DFT results

Formula, Symmetry, Theory, Calculated smallest vertical gap minus fundamental gap at the TASK level [eV]
CaGeO3 wollastonite, P-1, TASK, 0.12
C2H5N3S2, P21/c, TASK, 0.00